LaPaO4 in I41/amd by r2SCAN => computed bandgap 3.30 eV
ordered Sr0.5Ca0.5Co2C2 in I422, No. 97, fixed SrCaCo4N4 cell by PBEsol => DOS near EF (about ±0.2 eV) 0.514 states/eV per atom
Na3Si3N5 in P-1 by r2SCAN => heat of formation -0.96 eV per atom
thallium hexafluoroarsenate in R-3m, No. 166, fixed TlSbF6 cell by PBEsol (remark: without LO-TO splitting) => highest optical phonon frequency at Γ 640 cm⁻¹
CeCoSi in P4/nmm by r2SCAN => bulk modulus K 72 GPa
YRhInAl4 in P4/mmm by r2SCAN => number of 5p electrons per indium atom in filled states 2.2, occupied In 5p band center relative to the Fermi level -3.23 eV, number of 3p electrons per aluminum atom in filled states 2.0, occupied Al 3p band center relative to the Fermi level -3.58 eV
YbBe2Si2 in P4/nmm, No. 129 by r2SCAN => cell volume per atom 14.2 Å³/atom
La3Si6N11 in P4bm, No. 100 by r2SCAN => ω_max 1163 cm⁻¹, zone-center wavenumber νLO of the highest longitudinal mode 1163 cm⁻¹, arithmetic mean of the phonon frequencies 506 cm⁻¹, Debye temperature from the mean lattice vibrational frequency 971 K, width of the widest forbidden frequency range between phonon bands 94 cm⁻¹, ZPVE 94.2 meV per atom
LiZn2InTe4 in I-4 by HSE06 => cell volume per atom 30.8 Å³/atom
monoclinic scandium oxyfluoride by r2SCAN => CB effective mass me* at 29° from the a* direction 2.6 m_0, electron effective mass in a direction tilted 29 degrees from the c axis 3.5 m_0, me* along b 5.0 m_0
Ho2CdS4 in Fd-3m, at 300 K by r2SCAN+rVV10 => ω at 50% κph accumulation (100 nm grains) 46 cm⁻¹, ω at 90% κph accumulation (100 nm grains) 120 cm⁻¹
Nd3ScO6 in R-3, No. 148 by HSE06 (remark: 4f levels left out) => computed Eg (direct) 5.88 eV